Computed values

According to r2SCAN meta-GGA, Cu₁₄ZnSi [Amm2, No. 38] has a smallest copper–copper separation d_min of 2.50 Å, a Cu–Si nearest-neighbor distance of 2.52 Å and a Cu–Zn nearest-neighbor distance of 2.52 Å.